At the r²SCAN level, Mg₈Ag₂Au in C2/m shows a permittivity at 633 nm (ε1) of -25 and a permittivity at 633 nm (ε2) of 21.

According to r2SCAN+rVV10, SnSbAs in Imm2 has a permittivity at 633 nm (ε1) of -15 and a permittivity at 633 nm (ε2) of 29.

At the r2SCAN+rVV10 level, InSb₃ in P4/nmm shows a permittivity at 633 nm (ε1) of -6.9 and a permittivity at 633 nm (ε2) of 27.

At the r²SCAN level, Th₃In₅ in Cmcm shows a permittivity at 633 nm (ε1) of -0.22 and a permittivity at 633 nm (ε2) of 25.

At the r²SCAN level, La₈IrPt₂C in P2/m shows a permittivity at 633 nm (ε1) of -0.66 and a permittivity at 633 nm (ε2) of 14.

At the r²SCAN level, DyRu₃B₂ in P6/mmm shows a permittivity at 633 nm (ε1) of -4.3 and a permittivity at 633 nm (ε2) of 15.

According to r²SCAN, ScAg₃Au₁₂ in P4/mmm has a permittivity at 633 nm (ε1) of -14 and a permittivity at 633 nm (ε2) of 5.3.

According to r²SCAN, Pd₉Zn₂Bi in P4/mmm has a permittivity at 633 nm (ε1) of -9.1 and a permittivity at 633 nm (ε2) of 27.

According to r²SCAN, CaPt₃Ga₂ in P6/mmm has a permittivity at 633 nm (ε1) of -8.3 and a permittivity at 633 nm (ε2) of 12.

At the r²SCAN level, LaYInAl in F-43m shows a permittivity at 633 nm (ε1) of -5.0 and a permittivity at 633 nm (ε2) of 26.

At the r²SCAN level, Sc2PtZn in P4/mmm shows a permittivity at 633 nm (ε1) of -4.9 and a permittivity at 633 nm (ε2) of 10.

At the r²SCAN level, Ca₂Pt₃Si in R-3m shows a permittivity at 633 nm (ε1) of -8.8 and a permittivity at 633 nm (ε2) of 16.

At the r²SCAN level, Hf₃Cu in P4/mmm shows a permittivity at 633 nm (ε1) of -4.1 and a permittivity at 633 nm (ε2) of 23.

According to r²SCAN, LaIr₃ in R-3m has a permittivity at 633 nm (ε1) of -7.0 and a permittivity at 633 nm (ε2) of 33.

According to r²SCAN, Y5PtIn2 in Pbam has a permittivity at 633 nm (ε1) of -4.5 and a permittivity at 633 nm (ε2) of 17.

At the r²SCAN level, Nb₁₂IrPt₃ in Pmmm shows a permittivity at 633 nm (ε1) of -5.9 and a permittivity at 633 nm (ε2) of 37.

At the r²SCAN level, ScTaCr₄ in F-43m shows a permittivity at 633 nm (ε1) of -11 and a permittivity at 633 nm (ε2) of 43.

At the r²SCAN level, Ti₃TaN₄ in Pm-3m shows a permittivity at 633 nm (ε1) of -14 and a permittivity at 633 nm (ε2) of 2.6.

According to r²SCAN, Sc₃TiRu₄ in P4/mmm has a permittivity at 633 nm (ε1) of 7.2 and a permittivity at 633 nm (ε2) of 17.

At the r²SCAN level, Zr₃Zn₄Sn₂ in C2/m shows a permittivity at 633 nm (ε1) of 5.0 and a permittivity at 633 nm (ε2) of 18.

At the r²SCAN level, ScPd4Au4 in I4/mmm shows a permittivity at 633 nm (ε1) of -4.7 and a permittivity at 633 nm (ε2) of 18.

At the r²SCAN level, AgGaAl₂ in P4/mmm shows a permittivity at 633 nm (ε1) of -37 and a permittivity at 633 nm (ε2) of 26.

At the r²SCAN level, Fe₄Zn₅ in I4/mmm shows a permittivity at 633 nm (ε1) of -4.7 and a permittivity at 633 nm (ε2) of 16.

According to r²SCAN, Ag₅Sb₄ in I4/mmm has a permittivity at 633 nm (ε1) of -11 and a permittivity at 633 nm (ε2) of 23.